First-principles data

- copper mercury indium sulfide Cu2HgIn2S5 [Cm], H interstitial defect (H_{i}): r2SCAN with HSE06 band edges donor level (+/0) above Ev 0.74 eV, donor level (+/0) below Ec 0.01 eV
- C14H18O2 [P-1]: r2SCAN+rVV10 Pugh's ratio B/G 2.62, longitudinal sound velocity 3.75 km s⁻¹, sound velocity vT (shear mode) 1.89 km s⁻¹, average acoustic velocity 2.11 km s⁻¹, TD 313 K, minimum lattice thermal conductivity κ_min 1.0 W m-1 K-1